DFT results

When MgGa2SnAs4 (I-42m, #121) (at 300 K) is calculated with r²SCAN+rVV10, the lattice thermal conductivity (κl) along [100] is 16 W/(m·K), the lattice thermal conductivity κl in the b direction is 16 W/(m·K) and the lattice part of the thermal conductivity along c is 15 W/(m·K).
We ran PBEsol on TiWNiAl (F-43m, #216) (remark: doubtful) and found that its bulk resistivity at room temperature is 73.8 uOhm cm.
We ran PET-OMAD-S (machine-learned potential) on MgY3Si2 (P4/mmm, #123) and found that its maximum zone-centre phonon frequency ω_max of the modelled cell is 248.3 cm⁻¹.
We ran HSE06 + spin-orbit coupling on Mg0.375Cd0.1875Zn0.4375O/ZnO (substrate: ZnO(10−10)) and found that its barrier height for electrons going from Mg0.375Cd0.1875Zn0.4375O to ZnO is -0.056 eV, its calculated band gap of Mg0.375Cd0.1875Zn0.4375O is 2.715 eV and its calculated band gap of ZnO is 2.471 eV.
When Sc5IrPt2 (Pbam, #55) is calculated with r2SCAN, the unscreened plasma frequency is 2.26 eV, the rms electron group velocity at EF is 2.41 ×10⁵ m/s, the resistivity–mean free path product (ρλ) is 26.3 ×10⁻¹⁶ Ω m², the lowest Drude plasma frequency is 1.92 eV, the maximum Drude plasma frequency is 2.67 eV and the product of resistivity and electron mean free path along the most favourable axis is 22.1 ×10⁻¹⁶ Ω m².
When C14H11ClN2O (P-1, #2) is calculated with r²SCAN+rVV10, the hull distance is 247 meV/atom, the cohesive energy is 5.17 eV per atom and the density ρ is 1.51 g cm⁻³.
When Y5Pd6 (Cmmm, #65) is calculated with r2SCAN, the mean Bader basin volume V_Bader of Y is 16.1 Å3 and the mean Bader basin volume V_Bader of Pd is 26.8 Å3.
When Na2Zn3O2Se2 (C2/c) is calculated with r2SCAN, the G-modulus is 20 GPa and the E is 52 GPa.
We ran r²SCAN+rVV10 on LiTlCl4 (P-42c) and found that its V/N is 26.5 A^3/atom.
We ran r²SCAN+rVV10 with HSE06 band edges on PbS(100) on top of ZrOS(100) and found that its barrier height for holes going from PbS to ZrOS is 1.69 eV.
When BaCl2·2H2O (P21/c, #14) is calculated with r2SCAN, the hull distance is 0.0 meV/atom, the cohesive energy is 3.87 eV per atom and the density ρ is 3.11 g cm⁻³. As measured, it has a density of 3.097 g/cm³ (monoclinic, 297 K).
We ran LDA on Ag2ZnPbTe4 (I-42m, #121) and found that its V/N is 31.3 A^3/atom.
We ran r2SCAN on Ca3Pt4Zn4 (Immm, #71) and found that its dNN(Pt–Zn) is 2.55 Å and its dNN(Ca–Pt) is 3.01 Å.
When SrPtP (P-6m2, #187) is calculated with r2SCAN, the bulk modulus B0 is 94 GPa.
When InNb3(PO4)6 (R3, #146) is calculated with r2SCAN, the G-modulus is 39.4 GPa, the E is 96.4 GPa, the Poisson's ratio (μ) is 0.22, the density ρ is 3.28 g cm⁻³, the bulk modulus is 56.4 GPa and the universal anisotropy index (5G_V/GR + KV/KR − 6) is 1.2.
When Sc2Ge3 (Immm, #71) is calculated with r2SCAN (remark: has imaginary modes), the most negative phonon frequency is -42 cm⁻¹ and the phonon cutoff frequency is 276 cm⁻¹.
We ran HSE06 + spin-orbit coupling on holes in Ca2Ta2O7 (Cmc21) and found that its Seebeck coefficient (1e+18 cm⁻³ doping, 600 K) is 762 uV/K, its Seebeck coefficient (1e+19 cm⁻³ doping, 600 K) is 563 uV/K, its Seebeck coefficient (1e+20 cm⁻³ doping, 600 K) is 366 uV/K and its Seebeck coefficient (1e+21 cm⁻³ doping, 600 K) is 173 uV/K.
We ran HSE06 on selenium incorporated on the tantalum site in tantalum-oxygen glass (28.6 at.% Ta and 71.4 at.% O) (mean over sites) (remark: this method missed its lab check; a learned potential made the glass; only 1 of 6 sites gave a value) and found that its vertical defect level above Ev, charge state +1 to 0 is 4.43 eV and its vertical charge transition level below the CBM, charge +1 to 0 is 0.36 eV.
When SrZrGe2O7 (C2) is calculated with r2SCAN, the lattice vibrational free energy at 50 K is 70 meV/atom, the lattice vibrational free energy at 100 K is 68 meV/atom, the lattice vibrational free energy at 200 K is 58 meV/atom, the lattice vibrational free energy at 298 K is 41 meV/atom, the lattice vibrational free energy at 600 K is -47 meV/atom and the lattice vibrational free energy at 1000 K is -218 meV/atom.
We ran r2SCAN on WMo2Cr (P4/mmm, #123) and found that its number of electrons in occupied 5d states per W atom is 4.8, its occupied W 5d band center relative to the Fermi level is -3.07 eV, its number of electrons in occupied 4d states per Mo atom is 5.2, its occupied Mo 4d band center relative to the Fermi level is -2.96 eV, its number of electrons in occupied 3d states per Cr atom is 5.1 and its occupied Cr 3d band center relative to the Fermi level is -2.27 eV.
When the (010) surface of ZrInSb2 (Amm2) (4.0 Å film) is calculated with AM05, the electron work function is 4.45 eV.
When HfTi2 (Cmcm, #63) is calculated with r2SCAN, the mean Bader basin volume V_Bader of Hf is 23.9 Å3 and the mean Bader basin volume V_Bader of Ti is 16.6 Å3.
We ran r2SCAN on GdTaC2 (R-3m) and found that its mean Bader basin volume V_Bader of Gd is 14.6 Å3, its mean Bader basin volume V_Bader of Ta is 11.5 Å3 and its mean Bader basin volume V_Bader of C is 13.7 Å3.
We ran HSE06 on BaPt2Zn2 (I4/mmm, #139) and found that its wavenumber of the lowest-lying optical phonon at the Brillouin zone centre (negative if imaginary) is 64.12 cm⁻¹.
We ran r2SCAN on Ba2Pd4ZnGe3 (P-4m2, #115) and found that its formation energy per atom is -0.66 eV per atom.
When VMn6Al5 (Immm, #71) is calculated with r2SCAN, the formation energy per atom is -0.29 eV per atom.
When selenium incorporated on the chlorine sublattice in TaI2Cl2 (Immm, #71) is calculated with r²SCAN+rVV10 with HSE06 band edges, the ε(1+/0) − Ev is 0.54 eV, the Ec − ε(1+/0) is 1.46 eV, the ε(0/1−) − Ev is 1.15 eV and the Ec − ε(0/1−) is 0.85 eV.
When GaAl2N2Sb (P21, #4) is calculated with PET-OMAD-S (machine-learned potential), the shear modulus (VRH average) is 61.38 GPa, the E_Hill is 157.4 GPa, the isotropic Poisson ratio (VRH) is 0.282, the longitudinal wave speed cL in a polycrystal is 6.302 km/s, the shear sound speed (polycrystalline) is 3.472 km/s and the Debye temperature from elastic wave velocities is 468.5 K.
We ran r²SCAN+rVV10 on Zr3TiTe20 (Amm2, #38) and found that its Fermi-level density of states g(EF) in the presence of SOC is 0.02 per eV per atom.
We ran B3LYP on lorándite TlAsS2 (on the r2SCAN+rVV10 structure) (remark: it relaxed far from the starting structure) and found that its calculated direct gap Eg^dir is 2.84 eV. As measured, it has a band gap of 1.8 eV (lorandite).
When MgPu2Br6 (C2/m, #12) is calculated with r²SCAN+rVV10, the effective mass of electrons along the crystallographic b axis is 4.5 m_e and the electron effective mass along a direction 26° from [101] is 6.3 m_e.
We ran PBEsol on TiMoAl6 (P4/mmm, #123) and found that its bulk modulus B0 is 129 GPa.